Computed values

1. SrCu3O4 (Cmmm): DFT-r2SCAN hole effective mass along the a axis 0.59 m0, b-axis hole effective mass 0.86 m0
2. antimony selenoiodide (Pnma): r²SCAN+rVV10 c-axis hole effective mass 0.93 m0, b-axis hole effective mass 1.4 m0, hole effective mass along the a axis 1.5 m0
3. HgVTeO6 (C2/c): DFT-r2SCAN b-axis hole effective mass 7.3 m0, hole eff. mass (18° from bc-plane normal) 20 m0, hole effective mass at 18° from the c axis 42 m0
4. lithium titanium silicate (P4/nmm): DFT-r2SCAN hole effective mass in the ab plane 1.3 m0, c-axis hole effective mass 3.0 m0
5. Y5CoTe4 (I4/m): r²SCAN+rVV10 hole effective mass in the ab plane 5.2 m0, c-axis hole effective mass 1.2 m0
6. HgPuBr6 (C2/m): r²SCAN+rVV10 b-axis hole effective mass 0.93 m0, [101] hole mass 1.1 m0, [10−1] hole mass 12 m0
7. Li2NbVS4 (P-6m2): DFT-r2SCAN hole effective mass in the ab plane 0.99 m0, c-axis hole effective mass 2.7 m0
8. C15H11ClO2 (P2_1): r²SCAN+rVV10 hole effective mass along the a axis 3.8 m0, b-axis hole effective mass 9.7 m0
9. AcZnSbO5 (C2/c): DFT-r2SCAN hole effective mass mh* at 2° to the [101] axis 1.8 m0, b-axis hole effective mass 2.2 m0, hole effective mass mh* at 7° to the [10−1] axis 4.4 m0
10. Tl3Ni2F7 (Cmmm): r²SCAN+U+rVV10 hole effective mass along the a axis 0.72 m0, c-axis hole effective mass 0.80 m0, b-axis hole effective mass 44 m0
11. ordered Cs1.5Na0.5ZnH4 (P-3m1): DFT-r2SCAN hole effective mass in the ab plane 6.4 m0, c-axis hole effective mass 0.60 m0
12. ordered KCuSe0.5S0.5 (Amm2): r²SCAN+rVV10 hole effective mass along the a axis 0.22 m0, c-axis hole effective mass 8.5 m0, b-axis hole effective mass 17 m0
13. Cs2Mg3GeAs4 (C222): r²SCAN+rVV10 b-axis hole effective mass 0.73 m0, hole effective mass along the a axis 1.1 m0, c-axis hole effective mass 2.3 m0
14. Ba2CaO2I2 (I4/mmm): r²SCAN+rVV10 hole effective mass in the ab plane 1.1 m0, c-axis hole effective mass 12 m0
15. GdDySe2I2 (Pmm2): r²SCAN+rVV10 b-axis hole effective mass 0.78 m0, c-axis hole effective mass 0.98 m0, hole effective mass along the a axis 1.1 m0
16. Tl3PaU3S8 (R-3m): r²SCAN+rVV10 hole effective mass in the ab plane 0.57 m0, c-axis hole effective mass 12 m0
17. CaGe2VO6 (C2/c): r²SCAN+U hole effective mass mh* at 3° to the [10−1] axis 45 m0
18. Cs3Al2H9 (P6_3/mmc): DFT-r2SCAN hole effective mass in the ab plane 3.6 m0, c-axis hole effective mass 3.7 m0
19. TlPSe2S (Immm): r²SCAN+rVV10 hole effective mass along the a axis 0.41 m0, c-axis hole effective mass 2.6 m0, b-axis hole effective mass 18 m0
20. C9H11ClFNPd (P-1): r²SCAN+rVV10 hole effective mass mh* at 8° to the [1−11] axis 4.9 m0, hole effective mass mh* at 15° to the [10−1] axis 6.0 m0, hole effective mass mh* at 8° to the [110] axis 29 m0
21. ferroelectric barium aluminate: DFT-r2SCAN hole effective mass in the ab plane 27 m0, c-axis hole effective mass 2.7 m0
22. CdInAlTeSe3 (P1): r²SCAN+rVV10 hole effective mass at 18° from the c axis 0.21 m0, effective hole mass at 8 degrees from the direction perpendicular to the a–c plane 1.2 m0, hole eff. mass (19° from bc-plane normal) 3.2 m0
23. Sr2PbF6 (Immm): DFT-r2SCAN b-axis hole effective mass 2.1 m0, hole effective mass along the a axis 2.5 m0
24. SrCr2SnO6 (R3): r²SCAN+U hole effective mass in the ab plane 8.2 m0, c-axis hole effective mass 49 m0